First-principles data

Within MACE-MPA-0 (machine-learned potential), orthorhombic Cu2MnSe4Si (Pmn2_1, no. 31) is found to have a mean atomic volume of 22.2 A^3/atom.